compound & symmetry & case & functional & specific surface energy [J/m²] & expt. \\
\hline
Heusler Ni2HfAl & - & (100) facet, top layer a half-occupied layer of Ni, then HfAl & DFT (r2SCAN) & 2.51 & - \\
Sc8RhPd2 & C2/m & (100) facet, top layer Sc, then Pd, Sc and Sc & DFT (r2SCAN) & 1.44 & - \\
MgSi3P2 & I-4m2 & (100) facet & DFT (r2SCAN) & 1.06 & - \\
2H-germanium & - & (21-30) facet & DFT (r2SCAN) & 1.03 & Ge (Fd-3m): surface energy = 1.06 J/m² ({111} implied) \\